First-principles data

compound & space group & case & method & remark & result & lab value \\
\hline
Ba3SrNi2 & C2/m & - & r2SCAN+rVV10 & - & principal EFG component Vzz at the Sr site 4.58 ×10²¹ V/m²; strontium electric field gradient (EFG) asymmetry parameter 0.69; unsigned quadrupole coupling constant (QCC) of Sr 33.8 MHz; Sr NQR frequency ν_NQR (highest line) 5.40 MHz & - \\
Pt2Si & I4/mmm & +1.2% biaxial strain in the (100) plane & HSE06 & - & min. optical phonon freq. at Γ (imag. as negative) 132.2 1/cm & - \\
Ir4Mn & I4/m & - & r2SCAN & not the ground state & unit-cell parameter a 6.043 Å; cell length c 3.848 Å; mass per unit volume 19.47 g/cm3; mean NN distance 2.680 Å; mean nearest-neighbour (NN) distance of manganese for a coordination number of 12 2.712 Å & - \\
wurtzite SZn & P63mc & point defect Bi_Zn, 1 in 18 & r2SCAN & - & computed max. energy gap near EF 1.845 eV; computed occupied-unoccupied gap 0.000 eV & undoped SZn (2H, P63mc): band gap 3.91 eV (2 K, gap at Gamma) \\
AlCaN3Si & P21 & at 300 K & r2SCAN & - & wavenumber below which modes carry 50% of the heat in a polycrystal with 100 nm grains 133 1/cm; wavenumber below which modes carry 90% of the heat in a polycrystal with 100 nm grains 417 1/cm & - \\
Na3Ho2ErS6 & C2/m & - & r2SCAN & 4f levels left out & E_above_hull 0.0 meV per atom; mass per unit volume 4.72 g/cm3 & - \\
Au3Cu4Pd & Pmma & - & r2SCAN & - & CIELAB lightness L* 84; a* (CIELAB colour) 0.00; color parameter b* 7; chroma in the CIE L*a*b* colour space 7 & - \\
Lu4O12Zr3 & P-1 & at 300 K & r2SCAN & - & size of cubic forces relative to harmonic forces in per cent for classical thermal motion 14; Γ_4ph as a percentage of Γ_total for heat-carrying phonons 7; Wigner coherence term as a percentage of total κL 10 & - \\
3C-CSi & F-43m & - & r2SCANh & - & effective isotropic shear modulus μ 207 GPa; isotropic modulus of elasticity E 479 GPa; Poisson coefficient ν in the isotropic approximation 0.157; elastic stiffness coefficient c11 422 GPa; elastic stiffness coefficient c12 138 GPa; elastic stiffness coefficient c13 138 GPa & shear modulus 191 GPa (β), Young's modulus 390 GPa (β, zincblende, approximate), Poisson's ratio 0.14 (3C (β)), C11 390 GPa (cubic), C12 142 GPa (cubic) \\
NaNbO12P3Sc & R3c & - & r2SCAN & - & in-plane (ab) hole effective mass 2.2 mₑ; c-axis hole mass mh,c 7.9 mₑ & - \\
Te4Zr5 & I4/m & Te 3d core level, reference: NiTe2, in space group 164 & r2SCAN & - & core-level binding energy referenced to the Fermi level 573.06 eV; core-electron binding energy shift (ΔCEBE) 0.44 eV; initial-state component of the XPS chemical shift -0.18 eV; core-hole screening contribution to the binding energy shift 0.62 eV & - \\
HfO2 & Pca21 & Mg on Hf's site next to interstitial H & HSE06 & - & metastable (0/−) thermodynamic transition level above the valence band edge 0.92 eV; metastable (0/−) thermodynamic transition level below the conduction band edge 5.17 eV; metastable (−/2−) thermodynamic transition level above the valence band edge 5.84 eV; metastable (−/2−) thermodynamic transition level below the conduction band edge 0.25 eV; metastable (2−/3−) thermodynamic transition level above the valence band edge 3.20 eV; metastable (2−/3−) thermodynamic transition level below the conduction band edge 2.89 eV & - \\